Calculated properties

AlPt4Fe3 in Pmmm by PET-OMat-S (machine-learned potential) → volume of the unit cell 107.4 Å³, number of atoms in the cell 8
Ru4Nb5Hf3 in I4/mmm by hybrid DFT (HSE06) → unit cell volume (24 atoms) 412.7 Å³, volume per atom 17.20 Å³
InBiS2 in P63/mcm by r2SCAN+rVV10 → cell volume V 626.6 Å³, number of atoms in the cell 24
InGa3SbP3 in R3m by WC → volume of the conventional unit cell (hexagonal axes) 566.1 Å³, number of formula units Z 3
NiCrSe2 in P-31m by N12 (remark: not the ground state) → unit cell volume 182.7 Å³, number of atoms in the cell 12
Al3Zn3Zr2 in Pmmm by SevenNet-l3i5 (machine-learned potential) → unit cell volume (Z = 1) 135.6 Å³, volume per atom 16.95 Å³
A15 AuZr3 by PET-OMAD-S (machine-learned potential) → unit cell volume (Z = 2) 161.5 Å³
HgLiKSe2 in I-4m2 by PET-OMAD-S (machine-learned potential) → cell volume (10 atoms) 249.9 Å³